DFT results

crystal, symmetry, system, method, remark, result
triclinic Mn3Cr3V2O16, "P1, #1", -, r²SCAN+U, -, compression modulus 127 GPa
rhombohedral ZrNb3C4, "R-3m, #166", -, DFT-r2SCAN, -, imaginary part of the dielectric constant due to interband transitions at 3 eV 8.9; imaginary part of the dielectric constant due to interband transitions at 5 eV 12
tetragonal Hf2ZrSb, "P4_2/mmc, #131", -, DFT-r2SCAN, -, ρ 10.94 g/cm^3; energy above the lowest-energy combination of other phases 143 meV/atom; cohesive energy 5.60 eV per atom; electronic density of states at the Fermi level N(EF) 1.19 per eV per atom
monoclinic Y3SbO3, "C2/m, #12", -, r²SCAN+SOC, "The undoped crystal's own electrons and holes change the coefficient by 10 μV/K or more up to 10¹⁸ per cm³ at 600 K and up to 10¹⁹ at 900 K, and the second set's often at heavier doping and lower temperature too. Those values hang on the gap, and on giving electrons and holes the same relaxation time. r2SCAN usually makes a gap too narrow. HSE06 gives these bands a gap of 0.95 eV", "electrical conductivity per relaxation time σ/τ of the undoped material in its most conductive direction at 600 K 0.097 ×10¹⁸ per Ω m s; electrical conductivity per relaxation time σ/τ of the undoped material in its most conductive direction at 900 K 1.4 ×10¹⁸ per Ω m s; σ2/τ (undoped, 600 K) 0.0076 ×10¹⁸ per Ω m s; σ2/τ (undoped, 900 K) 0.091 ×10¹⁸ per Ω m s; smallest principal value of intrinsic σ/τ at 600 K 0.0025 ×10¹⁸ per Ω m s; smallest principal value of intrinsic σ/τ at 900 K 0.032 ×10¹⁸ per Ω m s"
BaNb(PO4)2, C2/m, "neutral Ba vacancy, Ba-rich", DFT-r2SCAN, -, unrelaxed E_form 7.23 eV; change in net magnetic moment 0.0 Bohr magnetons
orthorhombic SiSeS, "Ima2, #46", -, r²SCAN+rVV10, -, "theoretical smallest direct band-gap energy Eg,dir 2.70 eV"
tetragonal Nb5Ge3, "I4/mcm, #140", elements: metals, DFT-r2SCAN, -, lowest formation energy of an AB + BA antisite defect pair 3.65 eV
orthorhombic Ba5Sc6O14, "Cmc2_1, #36", -, DFT-r2SCAN, -, CBM effective mass 0.54 m_0
hexagonal KZnBe3F9, "P-6c2, #188", -, r²SCAN+SOC, -, Eg (r2SCAN+SOC) 7.01 eV
rhombohedral Li4TmY3Te8, "R-3m, #166", -, r²SCAN+rVV10, -, mean atomic volume 28.2 A^3/atom
rhombohedral Ti3MnCo4, "R-3m, #166", -, "r²SCAN, with a core hole", -, site-averaged cobalt 2p3/2 XPS binding energy calculated with a core hole 778.79 eV; range of Co 2p3/2 core-level binding energies across sites 0.02 eV
tetragonal YRh2Ge2, "I4/mmm, #139", -, DFT-r2SCAN, -, ρλ along the worst axis 20.8 ×10⁻¹⁶ Ω m²
La6RuBi2, P-62m, -, r²SCAN+rVV10, -, magnetic moment 0.27 μ_B/atom
MgZn2In, Amm2, -, DFT-r2SCAN, -, mean Bader charge on magnesium atoms 1.52 e; mean Bader charge on zinc atoms -0.72 e; mean Bader charge on indium atoms -0.07 e
wadsleyite (Mg2SiO4), Imma, electrons, r²SCAN+SOC, -, maximum power factor divided by relaxation time at 300 K 2.7 ×10¹⁰ W/(m K² s); maximum power factor divided by relaxation time at 600 K 7.4 ×10¹⁰ W/(m K² s); maximum power factor divided by relaxation time at 900 K 13 ×10¹⁰ W/(m K² s)
RhPt6Zn, P4/mmm, -, DFT-r2SCAN, -, E_f -0.19 eV per atom